Computed values

Task: estimate the WC result for WCu3 in Fm-3m (-2.4% biaxial strain in the (001) plane).
Answer: Fermi velocity averaged over the Fermi surface 3.414 10⁵ m/s

Q: What does r2SCAN+rVV10 give for monolayer PtS2 on Co(10-10) (remark: the sheet didn't stay whole)?
A: The work per unit area to rigidly separate the interface is 1.89 J/m², the interfacial separation d_int is 1.75 Å, the WF of the contact is 4.82 eV and the ΔE_vac on adding the sheet is 0.518 eV.

Task: estimate the the study of doping limits (r2SCAN, against HSE06's band edges) result for Ga3S6Sc in R3.
Answer: E_C − E_F at the n-type doping limit 0.03 eV and p-type dopability limit above the valence band edge 0.82 eV

Q: What does DFT (r2SCAN) give for Hf5Ga3B in P63/mcm?
A: The 450 nm reflectance is 50 %, the 550 nm reflectance is 50 %, the 633 nm reflectance is 54 % and the 650 nm reflectance is 54 %.

Task: estimate the r2SCAN with HSE06 band edges result for the titanium self-interstitial in O8Sr6Ti in Fm-3m (remark: further charges may be stable).
Answer: transition level ε(4+/3+) measured from the VBM 2.38 eV, transition level ε(4+/3+) measured down from the CBM 2.37 eV, transition level ε(3+/2+) measured from the VBM 3.66 eV and transition level ε(3+/2+) measured down from the CBM 1.09 eV

Task: estimate the HSE06 + spin-orbit coupling result for the GaSb/In0.75Al0.0625Ga0.1875As0.8125Sb0.1875 heterojunction, coherently strained to (001)-oriented GaSb.
Answer: CBO (In0.75Al0.0625Ga0.1875As0.8125Sb0.1875 relative to GaSb) -0.755 eV, VBO (GaSb relative to In0.75Al0.0625Ga0.1875As0.8125Sb0.1875) 0.400 eV, calculated bandgap of GaSb 0.589 eV and calculated bandgap of In0.75Al0.0625Ga0.1875As0.8125Sb0.1875 0.234 eV

Task: estimate the DFT (r2SCAN) result for BaScIO6 in P312.
Answer: atomic volume 15.8 Å^3/atom

Task: estimate the DFT (r2SCAN) result for Hf2TaNb5 in I4/mmm.
Answer: ρλ along the worst axis 10.3 ×10⁻¹⁶ Ω m²